Within r²SCAN+rVV10, cubic Ca6ZrSe8 (space group No. 225) is found to have a Zr–Se nearest-neighbor distance of 2.73 Å and a Ca–Se nearest-neighbor distance of 2.93 Å. Within r²SCAN+SOC, rhombohedral In2B5N6P (space group No. 160) is found to have a calculated Eg of 0.0 eV. rhombohedral Mn4CrF10 (space group No. 166) was studied in r²SCAN+U, where its energy above the convex hull equals 62 meV atom⁻¹ and its ρ_calc equals 4.42 g/cm³. TiRu2O7 (space group Pnma) was studied in r²SCAN+rVV10, where its ρ_calc equals 5.72 g/cm³, its formation energy with respect to competing phases equals 20 meV atom⁻¹ and its E_coh equals 5.57 eV/atom. Within r²SCAN + SOC, tetragonal Cu2MoSe4 (space group No. 121) (remark: The undoped crystal's own electrons and holes change the coefficient by 10 μV/K or more up to 10¹⁸ per cm³ at 900 K, and the second set's often at heavier doping and lower temperature too. Those values hang on the gap, and on giving electrons and holes the same relaxation time. r2SCAN usually makes a gap too narrow. HSE06 gives these bands a gap of 1.51 eV) is found to have a relaxation-time-normalized electrical conductivity of the undoped crystal at 600 K of 0.00061 ×10¹⁸ per Ω m s and a relaxation-time-normalized electrical conductivity of the undoped crystal at 900 K of 0.029 ×10¹⁸ per Ω m s. Within r²SCAN+rVV10, trigonal Gd3AsS2 (space group No. 164) is found to have a formation energy from the elements of -2.1 eV/atom. A neutral Al vacancy in SrAl4O7 (space group C2/c) (site 8f at 0.12 0.44 0.77, Al-rich) was studied in r²SCAN, where its defect formation energy equals 12.6 eV. Within r²SCAN+rVV10, a tetragonal Ba4As2O(001)/triclinic Nb2Se9(001) stack is found to have an ideal work of separation of 0.95 J/m^2, a minimum interfacial distance of 2.43 Å and an interfacial dipole energy of -1.83 eV. Within r²SCAN+rVV10, rhombohedral AlAsO3 (space group No. 148) (evaluated at temperature T = 600 K) is found to have a frequency at 50% cumulative lattice thermal conductivity for 100 nm grains of 99 cm-1 and a frequency at 90% cumulative lattice thermal conductivity for 100 nm grains of 321 cm-1. Within r²SCAN+rVV10, amorphous SiO2-Na2O (27.8 mol% Na2O, balance SiO2) (remark: a learned potential made the glass; this method failed its lab check; its conductivities tend to be low) is found to have a thermal conductivity at 300 K from Allen-Feldman theory of 0.800 W/(m·K) and a thermal diffusivity at 300 K of 0.400 mm²/s. monoclinic Li4SeO5 (space group No. 15) was studied in r²SCAN, where its mean force-constant self-term for Li equals 75 N/m, its mean force-constant self-term for Se equals 797 N/m and its mean force-constant self-term for O equals 239 N/m. triclinic RbHSeO4 (space group No. 1) was studied in r²SCAN, where its maximum polar LO phonon wavenumber equals 2841 cm-1. rhombohedral SrTiH4 (space group No. 166) (at 2 gigapascals) was studied in r²SCAN, where its cell volume per atom equals 10 Å³/atom. Zn2SiSe4 (space group I-42m) (at 300 K) was studied in r²SCAN, where its median mean free path of heat-carrying phonons equals 96 nm, its median heat-carrier speed equals 2.2 km s⁻¹ and its median relaxation time of heat-carrying phonons equals 40 ps. Within r²SCAN+rVV10, monoclinic GeTeSe (space group No. 11) (evaluated at temperature T = 300 K) is found to have a phononic part of the thermal conductivity of 1.6 W/(m·K), a lattice thermal conductivity κl in the absence of isotopic disorder of 1.6 W/(m·K), a lattice thermal conductivity of a polycrystal with 100 nm grains of 1.2 W/(m·K), a phonon thermal diffusivity of 1.0 mm²/s, a CV/V of 1.49 MJ/(m³ K) and a heat-capacity-weighted anharmonic phonon linewidth as a percentage of frequency of 3.0. HfZrPtTe6 (space group P3m1) was studied in r²SCAN+D3(BJ), where its minimum optical phonon frequency ω_min at the Γ point (imaginary modes negative) equals 20.06 cm-1. Within GGA-PBEsol, Li4BaSr3P4 (space group C2/m) (remark: doubtful: differences from other cells or methods may come from unequal k-meshes, smearings or other settings) is found to have an orientation-averaged linear thermal expansion coefficient αL(300 K) of 13.30 10⁻⁶/K and a thermodynamic Grüneisen parameter γth at 300 K of 1.097. Within r²SCAN, Cs4YF7 (space group C2/m) is found to have a hole effective mass along [010] of 8.6 m0. cubic TiCuAuGa (space group No. 216) was studied in r²SCAN, where its Ti 3d partial density of states at the Fermi level per eV per Ti atom equals 1.09, its Cu 3d partial density of states at the Fermi level per eV per Cu atom equals 0.089, its Au 5d partial density of states at the Fermi level per eV per Au atom equals 0.14, its Ga 4s partial density of states at the Fermi level per eV per Ga atom equals 0.030 and its Ga 4p partial density of states at the Fermi level per eV per Ga atom equals 0.34. Within r²SCAN, tetragonal RaHg2F8 (space group No. 97) is found to have an energy above the convex hull of 22 meV atom⁻¹, an E_coh of 2.89 eV/atom, a ρ_calc of 6.21 g/cm³ and a heat of formation with spin-orbit effects included of -2.046 eV/atom. Th2Ni7 (space group R-3m) was studied in r²SCAN, where its C11 equals 247 GPa, its C12 equals 134 GPa, its C13 equals 105 GPa, its C33 equals 243 GPa, its C44 equals 53.8 GPa and its C14 equals 6.2 GPa. Within GGA-PBEsol, hexagonal Mg2NiAl3 (space group No. 194) is found to have a minimum optical phonon frequency ω_min at the Γ point (imaginary modes negative) of 115.2 cm-1, a phonon contribution to the basal-plane electrical resistivity at 300 K of 10.37 micro-ohm cm, a phonon-limited resistivity along the c axis at 300 K of 14.94 micro-ohm cm, a λ of 0.295 and an electronic MFP λe (T = 300 K) of 13.08 nm. AgCuCr4Se8 (space group F-43m) (at 300 K) was studied in r²SCAN (remark: metallic, and in good metals electrons carry most of the heat; the lattice part leaves out scattering by electrons, so may be too high), where its phononic part of the thermal conductivity equals 5.4 W/(m·K), its lattice thermal conductivity κl in the absence of isotopic disorder equals 5.5 W/(m·K), its lattice thermal conductivity of a polycrystal with 100 nm grains equals 2.9 W/(m·K), its phonon thermal diffusivity equals 2.9 mm²/s, its CV/V equals 1.88 MJ/(m³ K) and its heat-capacity-weighted anharmonic phonon linewidth as a percentage of frequency equals 0.85. rhombohedral KTmTe2 (space group No. 166) was studied in HSE06 (remark: 4f levels left out), where its calculated min. direct gap equals 3.12 eV, its calculated energy gap including spin-orbit interaction equals 1.67 eV and its calculated smallest direct gap including spin–orbit coupling (SOC) equals 2.71 eV. tetragonal TiVSi2As2 (space group No. 99) was studied in r²SCAN, where its C11 equals 282 GPa, its C12 equals 95.0 GPa, its C13 equals 63.7 GPa, its C33 equals 307 GPa, its C44 equals 99.8 GPa and its C66 equals 150 GPa. Within r²SCAN, tetragonal BiZrGe2O8 (space group No. 119) is found to have a reflectance at 450 nm of 11 %, a reflectance at 550 nm of 14 %, a reflectance at 633 nm of 15 % and a reflectance at 650 nm of 14 %. Within r²SCAN, tetragonal BaMg9In2 (space group No. 141) is found to have an imaginary part of the interband dielectric function at 3 eV of 7.0 and an imaginary part of the interband dielectric function at 5 eV of 1.6. CrOF (space group Pmmn) was studied in r²SCAN+rVV10, where its barrier height for layer gliding equals 14.12 meV/Å². triclinic Li3Mn2(HP2O7)(P2O7) (space group No. 1) was studied in r²SCAN+U, where its net magnetization equals 0.0 μ_B/atom. rhombohedral ordered In0.25Al0.75P0.5As0.5 (space group No. 160) was studied in r²SCAN (remark: without LO-TO splitting), where its highest phonon wavenumber at q = 0 (without LO–TO splitting) equals 454 cm-1. 3R-CaSi2 was studied in r²SCAN, where its formation energy from the elements equals -0.4 eV/atom. Experimentally, CaSi2 (C12, R-3m) has a formation enthalpy of -151 kJ/mol, or -0.522 eV/atom (298 K). Within HSE06, tetragonal Cs2CaMgBi2 (space group No. 115) is found to have a calculated min. direct gap of 1.33 eV, a calculated energy gap including spin-orbit interaction of 0.70 eV and a calculated smallest direct gap including spin–orbit coupling (SOC) of 0.82 eV.